r2SCAN meta-GGA predicts that Sr2BiScO6 in P21/c has a unit cell volume (Z = 2) of 276.2 Å³.

r2SCAN meta-GGA predicts that LaCoPdGe2 in I-4m2 has a unit cell volume (Z = 2) of 186.3 Å³ and a volume per atom of 18.63 Å³.

DFT-LDA predicts that La2Fe2Al2C in C2/m has a unit cell volume (14 atoms) of 247.7 Å³.

DFT (PBEsol) predicts that Zr8Cu2FeNi in P422 has a unit cell volume of 215.9 Å³ and a number of atoms in the cell of 12.